{"compound": "Ti4Ir2Zn3", "space_group": "C2/m, monoclinic", "method": "r²SCAN", "formation energy relative to the convex hull [meV atom⁻¹]": 82, "atomization energy per atom [eV atom⁻¹]": 4.67, "DOS at the Fermi level [per eV per atom]": 0.73, "unenhanced Sommerfeld coefficient γ [mJ/(mol K²)]": 15.48, "crystal density [g/cm³]": 9.19, "DFT+SOC formation energy [eV atom⁻¹]": -0.514}
{"compound": "Y3Hf3CoTe2", "space_group": "P-62m, hexagonal", "method": "r²SCAN", "formation energy relative to the convex hull [meV atom⁻¹]": 117, "atomization energy per atom [eV atom⁻¹]": 5.20, "DOS at the Fermi level [per eV per atom]": 0.78, "unenhanced Sommerfeld coefficient γ [mJ/(mol K²)]": 16.56, "crystal density [g/cm³]": 8.68, "DFT+SOC formation energy [eV atom⁻¹]": -0.668}
{"compound": "YRh4In", "space_group": "F-43m, cubic", "method": "r²SCAN", "formation energy relative to the convex hull [meV atom⁻¹]": 51, "atomization energy per atom [eV atom⁻¹]": 5.23, "DOS at the Fermi level [per eV per atom]": 1.07, "unenhanced Sommerfeld coefficient γ [mJ/(mol K²)]": 15.06, "crystal density [g/cm³]": 10.05}
{"compound": "PdPt14As", "space_group": "Amm2, orthorhombic", "method": "r²SCAN", "formation energy relative to the convex hull [meV atom⁻¹]": 49, "atomization energy per atom [eV atom⁻¹]": 5.43, "DOS at the Fermi level [per eV per atom]": 1.07, "unenhanced Sommerfeld coefficient γ [mJ/(mol K²)]": 40.3, "crystal density [g/cm³]": 19.49, "DFT+SOC formation energy [eV atom⁻¹]": -0.007}
{"compound": "PdAl2", "space_group": "Fm-3m, cubic", "method": "r²SCAN", "mean linear expansion coefficient α at room temperature [10⁻⁶/K]": 9.360, "macroscopic Grüneisen parameter at room temperature": 1.536, "constant-pressure heat capacity (Cp) at room temperature [J/(mol K)]": 69.99, "S at 298.15 K [J/(mol K)]": 85.77}
{"compound": "WNb2S4Se2", "space_group": "P-6m2, hexagonal", "method": "PBEsol+DMFT", "electronic specific heat coefficient [mJ/(mol K²)]": 16.560}
{"compound": "CaIrB", "space_group": "Cmce", "method": "r²SCAN", "formation energy relative to the convex hull [meV atom⁻¹]": 16, "atomization energy per atom [eV atom⁻¹]": 5.77, "DOS at the Fermi level [per eV per atom]": 0.29, "unenhanced Sommerfeld coefficient γ [mJ/(mol K²)]": 2.04, "crystal density [g/cm³]": 7.49, "DFT+SOC formation energy [eV atom⁻¹]": -0.625}
{"compound": "CaNiO3", "space_group": "Cmcm, orthorhombic", "method": "r²SCAN, quasi-harmonic to first order, at constant pressure, with the electrons' part, if any", "Cp(300 K) from r2SCAN [J/(mol K)]": 93.5}